When Ti5MoCo4 (P4/mmm, No. 123) (+1.5% biaxial strain in the (110) plane) is calculated with MACE-MPA-0 (machine-learned potential), the lowest optical phonon at the zone centre (negative if imaginary) is 53.41 cm⁻¹. We ran DFT-PBEsol on LiScPtSi (F-43m, No. 216) and found that its lowest optical phonon at the zone centre (negative if imaginary) is 188.7 cm⁻¹, its mean electronic relative permittivity is 16.54, its long-wavelength refractive index (mean over directions) is 4.067 and its birefringence (extraordinary less ordinary index) is 0.000.